Calculated properties

Within r²SCAN+rVV10, Tb2Se3 [Fddd] (remark: 4f moments left out) is found to have a net magnetic moment of 0.00 μB/formula unit.
Within r2SCAN meta-GGA, CsAgCl2 [R-3m] is found to have a net magnetic moment of 0.00 μB/formula unit.
A15 IrTi3 [No. 223] was studied in HSEsol, where its net magnetic moment equals 1.30 μB/formula unit.
monoclinic Fe2MoNiTa2 [No. 12] was studied in DFT-LDA (remark: another spin order may be lower), where its net magnetic moment equals 0.79 μB/formula unit.
trigonal MnSe6Ti2 [No. 162] was studied in rev-vdW-DF2 (remark: the magnetic order is undecided), where its net magnetic moment equals 2.71 μB/formula unit.
cubic CuRh2Si [No. 225] was studied in r2SCAN meta-GGA, where its net magnetic moment equals 0.00 μB/formula unit.
Within DFT (PBE), cubic AuCaLiSn [No. 216] is found to have a net magnetic moment of 0.00 μB/formula unit.
orthorhombic Mg3Mn2O7 [No. 36] was studied in r2SCAN meta-GGA, where its net magnetic moment equals 6.0 μB/formula unit.
Nb3Co8Pt [P3m1] was studied in r2SCAN meta-GGA, where its net magnetic moment equals 13.53 μB/formula unit.
rhombohedral Ca3O6W [No. 148] was studied in r²SCAN+U, where its net magnetic moment equals 0.00 μB/formula unit.
Within r2SCAN meta-GGA, Yb3H8 [P-31m] is found to have a net magnetic moment of 0.2 μB/formula unit.
rhombohedral Bi2MnTe4 [No. 166] was studied in MS2 (remark: in its own antiferromagnetic order), where its net magnetic moment equals 0.00 μB/formula unit.
Within r2SCAN meta-GGA, trigonal HfNa2P2 [No. 164] is found to have a net magnetic moment of 0.00 μB/formula unit.
Within r2SCAN meta-GGA, Cu3Al20Sb21 [P3] is found to have a net magnetic moment of 0.00 μB/formula unit.
Within r²SCAN+rVV10, RaPoO3 [Imma] is found to have a net magnetic moment of 0.00 μB/formula unit.
rhombohedral As4Co10P [No. 166] was studied in DFT (PBE), where its net magnetic moment equals 0.00 μB/formula unit.
Within r²SCAN+rVV10, Mn2Fe4MgZnN2 [I4/mmm] (remark: another spin order may be lower) is found to have a net magnetic moment of 16.26 μB/formula unit.
tetragonal Mn2Sb [P4/nmm] was studied in r²SCAN+rVV10 (remark: the magnetic order is undecided), where its net magnetic moment equals 0.92 μB/formula unit.
Within r2SCAN meta-GGA, BaPtIn6 [P4/mmm] is found to have a net magnetic moment of 0.00 μB/formula unit.
monoclinic H2MnTe2 [No. 12] was studied in r²SCAN+rVV10, where its net magnetic moment equals 3.09 μB/formula unit.
Within r²SCAN+rVV10, tetragonal F5Np [No. 87] is found to have a net magnetic moment of 0.00 μB/formula unit.
orthorhombic Co2Sn2Ti [No. 59] was studied in r2SCAN meta-GGA, where its net magnetic moment equals 0.68 μB/formula unit.
tetragonal CaMgP4Si2 [No. 82] was studied in r2SCAN meta-GGA, where its net magnetic moment equals 0.00 μB/formula unit.
β-As2Mg3 [No. 164] was studied in r2SCAN meta-GGA, where its net magnetic moment equals 0.00 μB/formula unit.